Computed values

MgCo5Zn7 (space group Imm2)
functional: r2SCAN meta-GGA
per-atom electron population of the occupied Co(3d) states: 8.0
EF-referenced center of mass of the occupied Co 3d partial DOS: -2.32 eV
per-atom electron population of the occupied Zn(3d) states: 10
EF-referenced center of mass of the occupied Zn 3d partial DOS: -7.48 eV